Computed values

Q: What does r2SCAN+U give for CrHfVO6 (P42nm)?
A: The avg. Bader charge (Cr) is 1.94 e, the avg. Bader charge (Hf) is 2.73 e, the avg. Bader charge (V) is 2.42 e and the avg. Bader charge (O) is -1.18 e.

Task: estimate the r2SCAN+rVV10 result for MgCd4S5 (I-4).
Answer: avg. Bader charge (Mg) 1.67 e, avg. Bader charge (Cd) 0.93 e and avg. Bader charge (S) -1.08 e

Task: estimate the r2SCAN meta-GGA result for TaSbO5 (P21/m).
Answer: avg. Bader charge (Ta) 3.13 e, avg. Bader charge (Sb) 3.02 e and avg. Bader charge (O) -1.23 e

Q: What does r2SCAN meta-GGA give for TbScGe (I4/mmm)?
A: The avg. Bader charge (Tb) is 1.37 e and the avg. Bader charge (Ge) is -2.31 e.

Task: estimate the r2SCAN meta-GGA result for CaNiGa (Pnma).
Answer: avg. Bader charge (Ca) 1.32 e, avg. Bader charge (Ni) -0.81 e and avg. Bader charge (Ga) -0.51 e

Task: estimate the r2SCAN meta-GGA result for Mg2Ga6Ge (Immm).
Answer: avg. Bader charge (Mg) 1.52 e, avg. Bader charge (Ga) -0.37 e and avg. Bader charge (Ge) -0.81 e

Task: estimate the r2SCAN meta-GGA result for CsCl-type LuHg.
Answer: avg. Bader charge (Lu) 1.60 e and avg. Bader charge (Hg) -1.60 e

Q: What does r2SCAN meta-GGA give for Zr2NiAs (P21/m)?
A: The avg. Bader charge (Zr) is 1.47 e, the avg. Bader charge (Ni) is -1.39 e and the avg. Bader charge (As) is -1.55 e.